* cadmium metastannate (space group R3c, rhombohedral): optB88-vdW unit cell volume (hexagonal axes) 384.4 Å³, number of formula units Z 6, volume per atom 12.81 Å³
* PtTiSi (space group Pnma, orthorhombic): mBEEF cell volume 173.4 Å³, number of atoms in the cell 12
* Be3CdO4 (space group Amm2): GGA-PBE unit cell volume (Z = 2) 154.6 Å³
* AlGe₃N₅ (space group P6₃/m, hexagonal): r²SCAN cell volume V (Z = 6) 636.7 Å³
* AlRe₂ (space group I4/mmm, tetragonal): PET-OMATPES (a learned potential that was trained on r²SCAN), at its own relaxed structure and not DFT's cell volume V 85.38 Å³, number of atoms in the cell 6
* BiGdSr₂O₆ (space group P2₁/c, monoclinic): r²SCAN volume of the unit cell 302.4 Å³, number of formula units Z 2
* GaTiFe₂ (space group P4/mmm, tetragonal): r²SCAN volume of the conventional unit cell 52.12 Å³, number of formula units Z 1
* SnZrCaPbO₆ (space group F-43m, cubic): GGA-PBEsol volume of the conventional unit cell (40 atoms) 545.1 Å³
* Ni₂Hf₂Si₃ (space group C2/m, monoclinic): r²SCAN unit cell volume 411.0 Å³, number of formula units Z 4
* Sn₇Ir₂Ca (space group I4/mmm, tetragonal): HSE12 cell volume V 462.0 Å³, number of atoms in the cell 20
* W₃GeSi₅ (space group Cm, monoclinic): PET-OMAD-S (machine-learned potential) volume of the unit cell (Z = 2) 245.4 Å³
* Ga₄PdSr (space group Cmcm, orthorhombic): HSE conventional cell volume 474.8 Å³, number of formula units Z 4
* Zn₄RuLa₂ (space group P4/nmm, tetragonal): r²SCAN unit cell volume 278.7 Å³, number of atoms in the cell 14
* selenium (space group Pm-3m, cubic): GGA-PBEsol unit-cell volume (1 atom) 21.55 Å³, volume per atom 21.55 Å³
* OsAs₂Se (space group P1, triclinic): r²SCAN unit cell volume (32 atoms) 629.8 Å³
* Ca₃Ba₂Ge (space group R-3m, rhombohedral): HSE unit-cell volume (hexagonal axes) 743.8 Å³, number of formula units Z 3, volume per atom 41.32 Å³